Calculations on cubic AgIr3 (space group Pm-3m) with MACE-MPA-0 (machine-learned potential) yield a unit cell volume of 59.48 Å³ and a number of formula units Z of 1. With r2SCAN, we obtain for cubic VMnIn2 (space group F-43m) a unit cell volume (Z = 4) of 316.3 Å³.